First-principles data

crystal & symmetry & functional & lowest optical phonon at the zone centre (negative if imaginary) [cm⁻¹] & mean lattice thermal conductivity at 300 K [W/(m K)] & mean lattice thermal conductivity at 300 K with a single isotope of each element [W/(m K)] \\
\hline
Al3AsSb2 & Imm2 & PET-MAD-S 1.6 (machine-learned potential) & 67.51 & 34.69 & 35.43 \\